Computed values

Ag₆(TeO₆)(O₂) [R3̄, no. 148]
functional: r2SCAN meta-GGA
total magnetic moment per formula unit: 0.00 μB

HgGeS [P2₁/m, no. 11]
functional: HSE06 hybrid DFT
total magnetic moment per formula unit: 0.00 μB

Ca3BiO6 [R-3]
functional: r2SCAN meta-GGA
total magnetic moment per formula unit: 1.0 μB

Mn₆SiGe [P4/mmm, no. 123]
functional: r2SCAN+rVV10
remark: doubtful: the cells may be in different spin or electronic states, so their differences needn't come from the stated change
total magnetic moment per formula unit: 14.23 μB

Mg₂CdZnO₄ [I4̄2m, no. 121]
functional: HSE06 hybrid DFT
total magnetic moment per formula unit: 0.00 μB

Cu₃InS₃ [R3̄, no. 148]
functional: r2SCAN meta-GGA
total magnetic moment per formula unit: 0.00 μB

Fe2BiO [I41/amd]
functional: r2SCAN meta-GGA
total magnetic moment per formula unit: 0.00 μB

PbCoF₄ [C2/m, no. 12]
functional: HSE06 hybrid DFT
remark: another spin order may be lower
total magnetic moment per formula unit: 3.0 μB

Mn2ZrWO8 [Cmmm]
functional: HSEsol
remark: not the ground state
total magnetic moment per formula unit: 8.00 μB

AlGeAsO₆ [Pc, no. 7]
functional: r2SCAN+rVV10
total magnetic moment per formula unit: 0.00 μB

RuCo₃GeSi₃ [R3, no. 146]
functional: AM05
remark: doubtful: the smearing may have much effect on the result
total magnetic moment per formula unit: 0.01 μB

Mn8AgO13 [R-3]
functional: PBE+U
remark: another spin order may be lower
total magnetic moment per formula unit: 31.00 μB

HfNiIrPt [Pmmm, no. 47]
functional: r2SCAN meta-GGA
total magnetic moment per formula unit: 0.67 μB

Ag₂SrSnS₄ [I222, no. 23]
functional: HSE06 hybrid DFT
total magnetic moment per formula unit: 0.00 μB

SrMnIrO6 [P312]
functional: r2SCAN+U
total magnetic moment per formula unit: 0.00 μB

VPb₂Br₆ [C2/m, no. 12]
functional: rMS-RPBEl
remark: another spin order may be lower
total magnetic moment per formula unit: 3.00 μB

Cu₂Ni₃S₄ [C2, no. 5]
functional: r2SCAN+rVV10
remark: the magnetic order is undecided
total magnetic moment per formula unit: 0.00 μB

BaMnOsO6 [P312]
functional: SCAN
remark: another spin order may be lower
total magnetic moment per formula unit: 5.00 μB

Ce₂N₂Te [I4/mmm, no. 139]
functional: r2SCAN meta-GGA
total magnetic moment per formula unit: 0.00 μB

monoclinic lead(II) phosphate
functional: vdW-DF3-opt2
total magnetic moment per formula unit: 0.00 μB

URh2Ge2 [P4/nmm]
functional: rVV10
remark: not the ground state
total magnetic moment per formula unit: 2.22 μB

Mn₄P [Pm3̄m, no. 221]
functional: DFT (PBEsol)
remark: not the ground state
total magnetic moment per formula unit: 12.64 μB

PbMn7O12 [Im-3]
functional: r2SCAN meta-GGA
total magnetic moment per formula unit: 27.0 μB

ScNi₄B [P6̄m2, no. 187]
functional: r2SCAN meta-GGA
total magnetic moment per formula unit: 0.00 μB